Task: estimate the r2SCAN with HSE06 band edges result for the Sr vacancy (V_Sr) in double perovskite Sr2CaWO6 [P21/c, No. 14].
Answer: unpaired electrons (charge +2) 2, unpaired electrons (charge +1) 1, unpaired electrons (charge 0) 0.00, unpaired electrons (charge -1) 1 and unpaired electrons (charge -2) 0.00

Q: What does HSE06 + spin-orbit coupling give for Ag2CdSiSe2S2 [Fmm2, No. 42]?
A: The undoped Seebeck coefficient (a, 900 K) is -248 μV/K, the undoped Seebeck coefficient (b, 900 K) is -749 μV/K and the undoped Seebeck coefficient (c, 900 K) is -880 μV/K.

Q: What does DFT (r2SCAN) give for Cu2MgSnSSe3 [Cm, No. 8] (fixed Cu2CdSnSSe3 cell)?
A: The lowest optical phonon at the zone centre (negative if imaginary) is 61.85 cm⁻¹.

Task: estimate the DFT (r2SCAN) result for Ca2Co2Ni15 [R-3m, No. 166].
Answer: states at the Fermi level 0.91 per eV per atom

Q: What does DFT (r2SCAN) give for beta-Sn [I41/amd]?
A: The colour CIELAB (L*) is 94, the colour CIELAB (a*) is -1, the colour CIELAB (b*) is -1 and the colour CIELAB (C*) is 1.

Task: estimate the DFT (r2SCAN) result for Cd2P2O7·2H2O [P-1, No. 2].
Answer: mean Bader charge (Cd) 1.46 e, mean Bader charge (H) 0.63 e, mean Bader charge (P) 3.86 e and mean Bader charge (O) -1.46 e

Task: estimate the r2SCAN+rVV10 result for CrTeSe [P21/m, No. 11].
Answer: plasma frequency 3.41 eV, rms Fermi velocity 4.98 ×10⁵ m/s, resistivity times mean free path 22.4 ×10⁻¹⁶ Ω m², lowest plasma frequency 2.61 eV, highest plasma frequency 4.40 eV and resistivity times mean free path along best axis 13.7 ×10⁻¹⁶ Ω m²

Q: What does r2SCAN and r2SCAN+rVV10 give for InI [Cmcm]?
A: The highest polar longitudinal frequency is 111 cm-1.

Q: What does DFT (r2SCAN) give for Zr2FeCu [Fm-3m, No. 225]?
A: The reflectance (450 nm) is 46 %, the reflectance (550 nm) is 46 %, the reflectance (633 nm) is 49 % and the reflectance (650 nm) is 49 %.

Q: What does DFT (r2SCAN) give for Rh5CuAl6 [Immm]?
A: The width of hyperbolic range is 0.00 eV and the mean interband ε2 from 800 to 2500 nm is 36.

Task: estimate the HSE06 + spin-orbit coupling result for the interface of Hg0.125Zn0.6875Cd0.1875S with Ge on Ge(110).
Answer: hole barrier from the first layer into the second -1.921 eV, calculated first layer's gap 2.281 eV and calculated second layer's gap 0.716 eV

Q: What does DFT (r2SCAN) give for Cu6Zn8Ga [R-3]?
A: The resistivity times mean free path along worst axis is 10.2 ×10⁻¹⁶ Ω m².

Task: estimate the hybrid DFT (HSE06) result for CuGeSiP3 [Cm, No. 8].
Answer: lattice thermal conductivity along a at 300 K by the Boltzmann equation in HSE06 23.64 W/(m K), lattice thermal conductivity along b at 300 K by the Boltzmann equation in HSE06 33.13 W/(m K), lattice thermal conductivity along c at 300 K by the Boltzmann equation in HSE06 20.72 W/(m K), free path beyond which half of the heat is carried at 300 K by the Boltzmann equation in HSE06 382.2 nm, mean lattice thermal conductivity with one isotope of each element at 300 K by the Boltzmann equation in HSE06 26.72 W/(m K) and share of the heat-carrying phonons' scattering that is by four-phonon collisions at 300 K by the Boltzmann equation in HSE06 7.1 %

Q: What does DFT (r2SCAN) give for La2Pd2O7 [Fd-3m, No. 227] (600 K)?
A: The frequency below which heat is carried in 100 nm grains (50%) is 81 cm-1 and the frequency below which heat is carried in 100 nm grains (90%) is 248 cm-1.

Q: What does DFT (r2SCAN) give for Y4RhS3 [Cmmm, No. 65]?
A: The elastic constant (C11) is 128 GPa, the elastic constant (C12) is 56.3 GPa, the elastic constant (C13) is 71.0 GPa, the elastic constant (C22) is 141 GPa, the elastic constant (C23) is 42.6 GPa and the elastic constant (C33) is 147 GPa.

Q: What does DFT (r2SCAN) give for Hf3NiPd2Al3 [P-62m, No. 189]?
A: The permittivity at 633 nm (ε1) is 4.2 and the permittivity at 633 nm (ε2) is 26.